- Ta3Ni3BeB2 [P-62m]: r²SCAN volume of the unit cell (9 atoms) 100.4 Å³
- Mg3S2Te [P63mc, No. 186]: SevenNet-0 (machine-learned potential) cell volume V 317.9 Å³, number of atoms in the cell 12
- Ta5Cr4Ni [P4/mmm, No. 123]: HSE06 volume of the unit cell 145.4 Å³, number of formula units Z 1
- Y3As2Bi [P-3m1, No. 164]: OFR2 unit cell volume (6 atoms) 155.8 Å³, volume per atom 25.97 Å³
- Cd2MgTe3 [Imm2, No. 44]: r²SCAN volume of the unit cell (12 atoms) 417.0 Å³, volume per atom 34.75 Å³
- Ti6NiAs2 [P-62m, No. 189]: GGA-PBEsol cell volume V (9 atoms) 136.4 Å³
- ZrSnSe4 [Cmmm, No. 65]: r²SCAN volume of the conventional unit cell 325.0 Å³, number of atoms in the cell 12
- Ga5Al3Sb8 [Amm2]: PET-OMAD-S (machine-learned potential) cell volume 919.8 Å³, number of atoms in the cell 32, volume per atom 28.74 Å³
- tetradymite Bi2STe2: r2SCAN+rVV10 cell volume (hexagonal axes) 479.1 Å³, number of formula units Z 3
- ZrNbSi2 [Pmmm, No. 47]: GGA-PBEsol unit cell volume (4 atoms) 65.80 Å³, volume per atom 16.45 Å³
- tetragonal bismuth(III) oxybromide [P4/nmm, No. 129]: vdW-DF-cx unit-cell volume 122.7 Å³, number of formula units Z 2
- Sr3Zr2O7 [I4/mmm]: r²SCAN unit cell volume 358.8 Å³, number of atoms in the cell 24
- TiO2 [P3121]: rigid-ion Morse (force field) cell volume (9 atoms) 172.6 Å³, volume per atom 19.18 Å³
- Fe2CoPt [I-4m2, No. 119]: GGA-PBEsol unit cell volume 97.41 Å³, number of formula units Z 2
- TaNbSe8 [P422, No. 89]: PET-OMat-S (machine-learned potential) unit cell volume 228.6 Å³, number of formula units Z 1, volume per atom 22.86 Å³
- HfTaAs [Pnma, No. 62]: r²SCAN volume of the conventional unit cell (Z = 4) 213.5 Å³
- YAu3Te3 [R-3]: r2SCAN+rVV10 conventional cell volume (hexagonal axes, Z = 6) 1119 Å³
- Y6BiSb5 [C2/m]: r2SCAN+rVV10 conventional cell volume (Z = 2) 715.7 Å³
- cobalt metal (Co) [Fm-3m, No. 225]: r²SCAN unit-cell volume (4 atoms) 43.31 Å³
- Zn3PdCu4 [Im-3m, No. 229]: SOGGA volume of the unit cell (Z = 2) 198.8 Å³, volume per atom 12.43 Å³
- Ba3Zn3(TeO6)(PO4)2 [P321, No. 150]: r2SCAN+rVV10 cell volume 325.2 Å³, number of atoms in the cell 23
- PbGeO4 [I41md, No. 109]: PET-OMat-S (machine-learned potential) unit-cell volume (24 atoms) 294.7 Å³, volume per atom 12.28 Å³
- YCo2BGe [I4mm, No. 107]: r2SCAN+rVV10 cell volume 133.1 Å³, number of formula units Z 2
- orthorhombic bismuth metasilicate [Cmc21, No. 36]: MACE-MPA-0 (machine-learned potential) cell volume 466.0 Å³, number of formula units Z 4